Computed values

Bi4In2S9 (space group P-3c1), N on S's site, site 12g at 0.03 0.35 0.91; r2SCAN+rVV10 with HSE06 band edges; transition level ε(+1/-1) measured from the VBM 0.11 eV; transition level ε(+1/-1) measured down from the CBM 1.15 eV
PbMg2Se3 (space group P2_1/m, no. 11); DFT-HSE06; theoretical bandgap 1.74 eV
BaMg2Cu2 (space group I4/mmm, no. 139); optB88-vdW; V/N 23.6 Å3/atom
Co3TeO8 (space group P1, no. 1); r2SCAN+U; V/N 9.3 Å3/atom
Sr2Ir3Zn2 (space group C2/m); DFT-r2SCAN; density of states at the Fermi level with spin-orbit coupling 0.36 per eV per atom
amorphous Ge9Ag5Te66S20; r2SCAN+rVV10 (remark: a learned potential made the glass; this method failed its lab check; its conductivities tend to be low); Allen-Feldman thermal conductivity at room temperature 0.144 W/(m·K); heat diffusivity at room temperature 0.116 mm²/s
Ti11Ni4 (space group P4_2/mnm, no. 136); DFT-r2SCAN; Ni-site Vzz 1.76 ×10²¹ V/m²; nickel electric field gradient (EFG) asymmetry parameter 0.50; modulus of the nickel nuclear quadrupole coupling e²Qq/h 6.91 MHz; highest Ni NQR frequency 3.60 MHz
Hf2CoRhAs2 (space group Pm); DFT-r2SCAN; energy spacing of the two uppermost valence bands 0.01 eV
SrGa3Al9O19 (space group P63/mmc); DFT-r2SCAN; n-type DOS effective mass 0.48 m_0; effective density of states in the conduction band at room temperature 8.4e+18 cm⁻³; gap to the next-higher conduction band 0.01 eV; hole effective mass mp* 3.1 m_0; hole density-of-states effective mass 3.7 m_0; hole effective density of states (Nv) at room temperature 1.8e+20 cm⁻³
RbTaSi3O9 (space group P-6c2, no. 188); DFT-r2SCAN; energy spacing of the two uppermost valence bands 0.04 eV
La2Lu3YMoSb2 (21-30) (space group P-6m2, no. 187); DFT-r2SCAN; E_surf 0.94 J m-2
Zn2CoWO6 (space group R3, no. 146); r2SCAN+U; averaged Zn self-IFC 159 N/m; averaged Co self-IFC 161 N/m; averaged W self-IFC 605 N/m; averaged O self-IFC 221 N/m